DFT results

| Crystal | Space group | Functional | Result |
|---|---|---|---|
| La3MgO | No. 221 | r2SCAN+rVV10 | field gradient Vzz (La) -13.3 ×10²¹ V/m²; field gradient's asymmetry (La) 0.00; quadrupole coupling size (La) 66.1 MHz; highest NQR line (La) 14.2 MHz; field gradient Vzz (Mg) 0.00 ×10²¹ V/m²; field gradient Vzz (O) 0.00 ×10²¹ V/m² |
| Ta2NbAlB8 | No. 191 | r²SCAN | field gradient Vzz (Ta) 9.88 ×10²¹ V/m²; field gradient's asymmetry (Ta) 0.00; quadrupole coupling size (Ta) 757 MHz; highest NQR line (Ta) 162 MHz; field gradient Vzz (Nb) 5.75 ×10²¹ V/m²; field gradient's asymmetry (Nb) 0.00 |
| Na4ThW4O16 | No. 88 | r²SCAN | field gradient Vzz (Na) 1.01 ×10²¹ V/m²; field gradient's asymmetry (Na) 0.74; quadrupole coupling size (Na) 2.54 MHz; highest NQR line (Na) 1.38 MHz; field gradient Vzz (Th) -20.0 ×10²¹ V/m²; field gradient's asymmetry (Th) 0.00 |
| La2YSi2 | No. 127 | r²SCAN | field gradient Vzz (Si) 1.32 ×10²¹ V/m²; field gradient's asymmetry (Si) 0.87 |
| Ca12As5N2 | No. 12 | r2SCAN+rVV10 | field gradient Vzz (N) -0.87 ×10²¹ V/m²; field gradient's asymmetry (N) 0.57; quadrupole coupling size (N) 0.428 MHz; highest NQR line (N) 0.381 MHz |
| LaNiScS3 | No. 11 | r²SCAN | field gradient Vzz (La) 7.52 ×10²¹ V/m²; field gradient's asymmetry (La) 0.21; quadrupole coupling size (La) 37.4 MHz; highest NQR line (La) 7.99 MHz; field gradient Vzz (Ni) 0.51 ×10²¹ V/m²; field gradient's asymmetry (Ni) 0.51 |
| Ba2Ta2TeO10 | No. 61 | r²SCAN | field gradient Vzz (Ba) -4.18 ×10²¹ V/m²; field gradient's asymmetry (Ba) 0.79; quadrupole coupling size (Ba) 23.9 MHz; highest NQR line (Ba) 13.1 MHz; field gradient Vzz (Ta) 14.3 ×10²¹ V/m²; field gradient's asymmetry (Ta) 0.68 |
| Ag2CrO4 | No. 121 | r²SCAN | field gradient Vzz (O) -3.64 ×10²¹ V/m²; field gradient's asymmetry (O) 0.45; quadrupole coupling size (O) 2.25 MHz; highest NQR line (O) 0.652 MHz |
| TlAg2RuBr8 | No. 10 | r2SCAN+rVV10 | field gradient Vzz (Tl) 11.4 ×10²¹ V/m²; field gradient's asymmetry (Tl) 0.19; field gradient Vzz (Ag) 3.56 ×10²¹ V/m²; field gradient's asymmetry (Ag) 0.13; field gradient Vzz (Ru) -4.38 ×10²¹ V/m²; field gradient's asymmetry (Ru) 0.05 |
| C14H14I2N2O2Pt | No. 14 | r2SCAN+rVV10 | field gradient Vzz (N) -3.62 ×10²¹ V/m²; field gradient's asymmetry (N) 0.06; quadrupole coupling size (N) 1.79 MHz; highest NQR line (N) 1.37 MHz; field gradient Vzz (O) -18.4 ×10²¹ V/m²; field gradient's asymmetry (O) 0.31 |
| HgNiPuO6 | C2/c | r2SCAN+U | field gradient Vzz (Ni) 1.49 ×10²¹ V/m²; field gradient's asymmetry (Ni) 0.79; quadrupole coupling size (Ni) 5.84 MHz; highest NQR line (Ni) 3.21 MHz |
| Cs2Ba(O2)2 | I-42d | r²SCAN | field gradient Vzz (Cs) 7.77 ×10²¹ V/m²; field gradient's asymmetry (Cs) 0.62; quadrupole coupling size (Cs) 0.644 MHz; highest NQR line (Cs) 0.132 MHz; field gradient Vzz (Ba) 12.0 ×10²¹ V/m²; field gradient's asymmetry (Ba) 0.00 |
| CdI2-type SnSe2 | - | r2SCAN+rVV10 | field gradient Vzz (Sn) 0.112 ×10²¹ V/m²; field gradient's asymmetry (Sn) 0.00; field gradient Vzz (Se) -7.52 ×10²¹ V/m²; field gradient's asymmetry (Se) 0.00 |
| RbRh(SO4)2 | C2/m | r²SCAN | field gradient Vzz (S) -2.58 ×10²¹ V/m²; field gradient's asymmetry (S) 0.25; quadrupole coupling size (S) 4.33 MHz; highest NQR line (S) 2.19 MHz |
| Mg2MnO4 | No. 65 | r2SCAN+U | field gradient Vzz (Mg) -0.76 ×10²¹ V/m²; field gradient's asymmetry (Mg) 0.92; quadrupole coupling size (Mg) 3.63 MHz; highest NQR line (Mg) 0.974 MHz; field gradient Vzz (Mn) 2.54 ×10²¹ V/m²; field gradient's asymmetry (Mn) 1 |
| AgAu3In | P21/m | r²SCAN | field gradient Vzz (Ag) 1.53 ×10²¹ V/m²; field gradient's asymmetry (Ag) 0.33; field gradient Vzz (In) -3.33 ×10²¹ V/m²; field gradient's asymmetry (In) 0.78; quadrupole coupling size (In) 62.2 MHz; highest NQR line (In) 9.84 MHz |
| Na2Cr2SiSe6 | No. 12 | r²SCAN | field gradient Vzz (Na) -0.42 ×10²¹ V/m²; field gradient's asymmetry (Na) 0.04; quadrupole coupling size (Na) 1.05 MHz; highest NQR line (Na) 0.527 MHz; field gradient Vzz (Cr) 0.63 ×10²¹ V/m²; field gradient's asymmetry (Cr) 0.45 |
| NaFeCmWO6 | P21 | r2SCAN+U | field gradient Vzz (Na) -0.73 ×10²¹ V/m²; field gradient's asymmetry (Na) 0.53; quadrupole coupling size (Na) 1.83 MHz; highest NQR line (Na) 0.959 MHz; field gradient Vzz (Fe) 17.5 ×10²¹ V/m²; field gradient's asymmetry (Fe) 0.03 |
| K4La3BiO8 | No. 166 | r²SCAN | field gradient Vzz (La) 18.3 ×10²¹ V/m²; field gradient's asymmetry (La) 0.06; quadrupole coupling size (La) 91.0 MHz; highest NQR line (La) 19.5 MHz; field gradient Vzz (Bi) 1.08 ×10²¹ V/m²; field gradient's asymmetry (Bi) 0.00 |
| RbCdBrCl2 | No. 123 | r2SCAN+rVV10 | field gradient Vzz (Br) 23.9 ×10²¹ V/m²; field gradient's asymmetry (Br) 0.00; quadrupole coupling size (Br) 179 MHz; highest NQR line (Br) 89.3 MHz; field gradient Vzz (Cl) 12.5 ×10²¹ V/m²; field gradient's asymmetry (Cl) 0.04 |
| Y3AgAl3Sn2 | No. 189 | r²SCAN | field gradient Vzz (Y) 1.56 ×10²¹ V/m²; field gradient's asymmetry (Y) 0.92; field gradient Vzz (Ag) -4.55 ×10²¹ V/m²; field gradient's asymmetry (Ag) 0.00; field gradient Vzz (Al) 0.98 ×10²¹ V/m²; field gradient's asymmetry (Al) 0.79 |
| Sr2IrTaO6 | C2/m | r²SCAN | field gradient Vzz (Sr) -2.62 ×10²¹ V/m²; field gradient's asymmetry (Sr) 0.58; quadrupole coupling size (Sr) 19.3 MHz; highest NQR line (Sr) 3.13 MHz; field gradient's asymmetry (Ta) 0.21 |
| Cs2(N3)I | No. 127 | r2SCAN+rVV10 | field gradient Vzz (Cs) 0.30 ×10²¹ V/m²; field gradient's asymmetry (Cs) 0.00; quadrupole coupling size (Cs) 0.025 MHz; highest NQR line (Cs) 0.005 MHz; field gradient Vzz (I) 2.17 ×10²¹ V/m²; field gradient's asymmetry (I) 0.15 |
| NbRuIrPt | No. 47 | r²SCAN | field gradient Vzz (Nb) 0.95 ×10²¹ V/m²; quadrupole coupling size (Nb) 7.32 MHz; highest NQR line (Nb) 1.20 MHz; field gradient's asymmetry (Ru) 0.75 |
| Ti6PdIn | No. 200 | r²SCAN | field gradient Vzz (Ti) 3.07 ×10²¹ V/m²; field gradient's asymmetry (Ti) 0.84; quadrupole coupling size (Ti) 18.3 MHz; highest NQR line (Ti) 3.63 MHz; field gradient Vzz (Pd) -0.23 ×10²¹ V/m²; field gradient's asymmetry (Pd) 0.00 |
| Rb2Ag2VTe4 | C222 | r2SCAN+rVV10 | field gradient Vzz (Rb) -1.67 ×10²¹ V/m²; field gradient's asymmetry (Rb) 0.91; quadrupole coupling size (Rb) 5.39 MHz; highest NQR line (Rb) 3.04 MHz; field gradient Vzz (V) 3.53 ×10²¹ V/m²; field gradient's asymmetry (V) 0.17 |
| Ba2ZnSnN | No. 11 | r2SCAN+rVV10 | field gradient Vzz (Zn) -13.2 ×10²¹ V/m²; field gradient's asymmetry (Zn) 0.62; quadrupole coupling size (Zn) 39.0 MHz; highest NQR line (Zn) 11.0 MHz; field gradient Vzz (Sn) 23.4 ×10²¹ V/m²; field gradient's asymmetry (Sn) 0.52 |
| C5H9NO3S | No. 19 | r2SCAN+rVV10 | field gradient Vzz (N) -7.49 ×10²¹ V/m²; field gradient's asymmetry (N) 0.31; quadrupole coupling size (N) 3.70 MHz; highest NQR line (N) 3.06 MHz; field gradient Vzz (S) -23.6 ×10²¹ V/m²; field gradient's asymmetry (S) 0.66 |
| RaHfSi3O9 | No. 188 | r²SCAN | field gradient Vzz (Ra) 33.7 ×10²¹ V/m²; field gradient's asymmetry (Ra) 0.00; field gradient Vzz (Hf) -1.34 ×10²¹ V/m²; field gradient's asymmetry (Hf) 0.00; quadrupole coupling size (Hf) 109 MHz; highest NQR line (Hf) 23.3 MHz |
| K2SO3 | No. 164 | r²SCAN | field gradient Vzz (S) -19.0 ×10²¹ V/m²; field gradient's asymmetry (S) 0.00; quadrupole coupling size (S) 31.9 MHz; highest NQR line (S) 15.9 MHz; field gradient Vzz (O) 11.9 ×10²¹ V/m²; field gradient's asymmetry (O) 0.08 |
| SmCuP2 | No. 139 | r²SCAN | field gradient Vzz (Cu) 0.85 ×10²¹ V/m²; field gradient's asymmetry (Cu) 0.00; quadrupole coupling size (Cu) 4.52 MHz; highest NQR line (Cu) 2.26 MHz |
| C9H6IN | No. 14 | r2SCAN+rVV10 | field gradient Vzz (N) -8.73 ×10²¹ V/m²; field gradient's asymmetry (N) 0.23; quadrupole coupling size (N) 4.31 MHz; highest NQR line (N) 3.48 MHz; field gradient Vzz (I) 113 ×10²¹ V/m²; field gradient's asymmetry (I) 0.10 |